Computed values

G₀W₀@r2SCAN run on Au3HPd in P4/mmm, start: r²SCAN finished: G0W0 electron lifetime at 2 eV = 14.5 fs, electron λ_inel (2 eV, G₀W₀) = 18.3 nm, hot-hole lifetime at 2 eV (G0W0) = 13.3 fs, inelastic mean free path (IMFP) of 2 eV holes from G₀W₀ = 4.2 nm, electron λ_inel (5 eV, G₀W₀) = 3.5 nm
G₀W₀@r2SCAN run on GeN2Y3 in P63/mmc finished: G0W0 electron lifetime at 2 eV = 6.3 fs, electron λ_inel (2 eV, G₀W₀) = 2.7 nm, electron λ_inel (5 eV, G₀W₀) = 0.8 nm, hot-hole lifetime at 2 eV (G0W0) = 9.7 fs, inelastic mean free path (IMFP) of 2 eV holes from G₀W₀ = 2.47 nm
G₀W₀@r2SCAN run on LaNb2O6 in Pnma, start: r²SCAN finished: G0W0 electron lifetime at 2 eV = 2.8 fs, electron λ_inel (2 eV, G₀W₀) = 0.1 nm, electron λ_inel (5 eV, G₀W₀) = 0.2 nm